According to r²SCAN+U, Co2(OH)3Cl [C2/m] has a magnetization M of 0.33 μB per atom.
According to r2SCAN meta-GGA, Au$_7$P$_{10}$I [P$\bar{3}$1m] (600 K) has a frequency ω at which the normalized cumulative κ$_L$ reaches 50% of 54 cm-1 and a frequency ω at which the normalized cumulative κ$_L$ reaches 90% of 236 cm-1.
At the HSE06 hybrid DFT level, InGa$_4$N$_5$ [Cm] shows a mean distance between the nitrogen site and the 4 closest atoms of 1.992 angstrom.
According to r2SCAN meta-GGA, ScZrTaO$_6$ [P4$_2$nm] has a maximum thickness-shear electromechanical coupling coefficient k² of 0.0 %, a maximum effective transverse piezoelectric coefficient e$_{31}$,f of 0.15 C/m2 and an energy-harvesting figure of merit FOM_max of 0.07 GPa.